Measurements on Rh2S3 (Pbcn) find a band gap of 0.8 eV (orthorhombic, thermal gap). When Rh2S3 (Pbcn) is calculated with HSE06, the calculated band gap is 1.21 eV.

We ran HSE06 on CsI4MgRb (Cmcm, No. 63) and found that its calculated band gap is 3.57 eV.

When C32H26N2O4 (P-1, No. 2) is calculated with r2SCAN+D3(BJ) (remark: doubtful: the cell isn't fully relaxed), the calculated band gap is 0.98 eV.

When BaMnGeS4 (Fdd2) is calculated with HSE06, the calculated band gap is 3.19 eV.

When Nb2V4MoMn (Cmmm) is calculated with optB86b-vdW, the calculated band gap is 0.00 eV.

We ran HSE06 on SSb (P21/c, No. 14) and found that its calculated band gap is 1.79 eV.

When CdCu2GeSTe3 (Cm, No. 8) is calculated with HSE06, the calculated band gap is 0.76 eV.

When AgF6LuRb2 (P21/c, No. 14) is calculated with HSE06, the calculated band gap is 5.09 eV.